First-principles data

DFT (r2SCAN) gives the (001) surface of Rh8Sn (I4/mmm) (5.8 Å film) (remark: doubtful) a DOS within ~0.2 eV of E<sub>F</sub> of 1.698 states/eV per atom.
SevenNet-0 (machine-learned potential) gives Ag<sub>5</sub>Pd<sub>5</sub>Sn<sub>2</sub> intermetallic (Pmmm) an average volume per atom of 17.6 Å3/atom.
r2SCAN with HSE06 band edges gives interstitial H in NaBH4 (P42/nmc) (in equilibrium with the phases into which the crystal would decompose) a ΔH<sub>f</sub> (E<sub>F</sub> = E<sub>VBM</sub> + E<sub>g</sub>/2) of 2.43 eV.
DFT (r2SCAN) gives Fe<sub>4</sub>CoAs<sub>2</sub>Se<sub>2</sub> (Cm) a calculated VBM–CBM gap of 0.00 eV.
DFT (r2SCAN) predicts that the (114) surface of TiPt<sub>12</sub>In<sub>3</sub> intermetallic (P4/mmm) has a work function Φ of 5.03 eV.
DFT (r2SCAN) predicts that MgCo4In (F-43m) has an absorption cross section per particle volume (C<sub>abs</sub>/V) for a small sphere immersed in water, 400 to 700 nm of 21 μm²/μm³ and an absorption cross section per particle volume (C<sub>abs</sub>/V) for a small sphere immersed in water, 700 to 1350 nm of 4.3 μm²/μm³.
DFT (r2SCAN) gives Y<sub>2</sub>NiGe<sub>3</sub> (yttrium nickel germanide) (Pmm2) an Y 4d partial density of states at the Fermi level per eV per Y atom of 0.64, a Ni 3d partial density of states at the Fermi level per eV per Ni atom of 0.40, a Ge 4s partial density of states at the Fermi level per eV per Ge atom of 0.033 and a Ge 4p partial density of states at the Fermi level per eV per Ge atom of 0.16.
vdW-DF-cx gives AuBi2K4Rb (R-3m, No. 166) an average electron effective mass of 0.14 m₀.